{"compound": "orthorhombic Y2Ir2In", "space_group": "Immm, no. 71", "method": "GGA-PBEsol", "remark": "without LO-TO splitting", "maximum zone-center phonon frequency (no LO-TO splitting) [cm-1]": 194}
{"compound": "tetragonal Ti5Mo4Al", "space_group": "P4/mmm, no. 123", "method": "EAM (force field)", "remark": "without LO-TO splitting", "maximum zone-center phonon frequency (no LO-TO splitting) [cm-1]": 269}
{"compound": "monoclinic Sr3Co2NbO9", "space_group": "C2, no. 5", "method": "r²SCAN+U", "remark": "without LO-TO splitting", "maximum zone-center phonon frequency (no LO-TO splitting) [cm-1]": 828}
{"compound": "tetragonal Y2PdAg", "space_group": "P4/mmm, no. 123", "system": "biaxial ε∥ = +2%, (110) plane", "method": "optPBE-vdW", "remark": "without LO-TO splitting", "maximum zone-center phonon frequency (no LO-TO splitting) [cm-1]": 156}
{"compound": "Nb3C2P", "space_group": "P63/mmc", "method": "PET-MAD-S 1.6 (machine-learned potential)", "remark": "without LO-TO splitting", "maximum zone-center phonon frequency (no LO-TO splitting) [cm-1]": 551}
{"compound": "orthorhombic LuAlTa2O8", "space_group": "Imm2, no. 44", "method": "HSE06", "remark": "without LO-TO splitting", "maximum zone-center phonon frequency (no LO-TO splitting) [cm-1]": 874}
{"compound": "tetragonal CuAg2In", "space_group": "I4/mmm, no. 139", "method": "optB88-vdW", "remark": "without LO-TO splitting", "maximum zone-center phonon frequency (no LO-TO splitting) [cm-1]": 151}
{"compound": "trigonal CaLaIr", "space_group": "P3m1, no. 156", "method": "GGA-PBEsol", "remark": "without LO-TO splitting", "maximum zone-center phonon frequency (no LO-TO splitting) [cm-1]": 184}
{"compound": "rhombohedral Sc6MoO12", "space_group": "R-3, no. 148", "method": "GGA-PBEsol", "remark": "without LO-TO splitting", "maximum zone-center phonon frequency (no LO-TO splitting) [cm-1]": 789}
{"compound": "monoclinic La4NiPdSn8", "space_group": "Cm, no. 8", "method": "MACE-MPA-0 (machine-learned potential)", "remark": "without LO-TO splitting", "maximum zone-center phonon frequency (no LO-TO splitting) [cm-1]": 223}
{"compound": "orthorhombic Ti2TaGe3", "space_group": "Pmmm, no. 47", "method": "HSE06", "remark": "without LO-TO splitting", "maximum zone-center phonon frequency (no LO-TO splitting) [cm-1]": 286}
{"compound": "rhombohedral Bi2As2STe5", "space_group": "R3m, no. 160", "method": "r²SCAN+rVV10", "remark": "without LO-TO splitting", "maximum zone-center phonon frequency (no LO-TO splitting) [cm-1]": 224}
{"compound": "tetragonal CaCdBi", "space_group": "I4/mmm, no. 139", "method": "HSE06", "remark": "without LO-TO splitting", "maximum zone-center phonon frequency (no LO-TO splitting) [cm-1]": 175}
{"compound": "tetragonal Mg2SiTe4", "space_group": "I-42m, no. 121", "method": "WC", "remark": "without LO-TO splitting", "maximum zone-center phonon frequency (no LO-TO splitting) [cm-1]": 370}
{"compound": "trigonal Sc3RhCu2", "space_group": "P-3m1, no. 164", "method": "SevenNet-l3i5 (machine-learned potential)", "remark": "without LO-TO splitting", "maximum zone-center phonon frequency (no LO-TO splitting) [cm-1]": 244}
{"compound": "orthorhombic Rh3PtAl4", "space_group": "Pmmm, no. 47", "system": "external pressure of 1.5 GPa", "method": "HSE06", "remark": "without LO-TO splitting", "maximum zone-center phonon frequency (no LO-TO splitting) [cm-1]": 341}
{"compound": "orthorhombic Na2Pd3O4", "space_group": "Immm, no. 71", "method": "r²SCAN", "remark": "without LO-TO splitting", "maximum zone-center phonon frequency (no LO-TO splitting) [cm-1]": 575}
{"compound": "tetragonal FeRh2Ga", "space_group": "P4/mmm, no. 123", "method": "GGA-PBEsol", "remark": "without LO-TO splitting", "maximum zone-center phonon frequency (no LO-TO splitting) [cm-1]": 251}
{"compound": "rhombohedral La4Zn2Mg", "space_group": "R-3m, no. 166", "method": "PET-MAD-S 1.6 (machine-learned potential)", "remark": "without LO-TO splitting", "maximum zone-center phonon frequency (no LO-TO splitting) [cm-1]": 186}
{"compound": "rhombohedral AgHg3SbO6", "space_group": "R-3c, no. 167", "method": "r²SCAN", "remark": "without LO-TO splitting", "maximum zone-center phonon frequency (no LO-TO splitting) [cm-1]": 676}
{"compound": "Hf5GaSn3", "space_group": "P63/mcm", "method": "r²SCAN", "remark": "without LO-TO splitting", "maximum zone-center phonon frequency (no LO-TO splitting) [cm-1]": 229}
{"compound": "hexagonal Hf2S (dihafnium sulfide)", "space_group": "P6_3/mmc, no. 194", "system": "+2.4% equibiaxial strain in (10-10), other strain components zero", "method": "HSE06", "remark": "without LO-TO splitting", "maximum zone-center phonon frequency (no LO-TO splitting) [cm-1]": 293}
{"compound": "chalcopyrite MgSiSb2", "method": "PET-OMAD-S (machine-learned potential)", "remark": "without LO-TO splitting", "maximum zone-center phonon frequency (no LO-TO splitting) [cm-1]": 334}
{"compound": "tetragonal Au4Ni", "space_group": "I4/mmm, no. 139", "method": "MACE-MPA-0 (machine-learned potential)", "remark": "without LO-TO splitting", "maximum zone-center phonon frequency (no LO-TO splitting) [cm-1]": 181}